Calculated properties

Crystal & Space group & Functional & Sommerfeld coefficient [mJ/(mol K²)] \\
\hline
rhombohedral cobalt nickel oxide (CoNiO$_3$) & R$\bar{3}$, rhombohedral & PBEsol+DMFT & 45.250 \\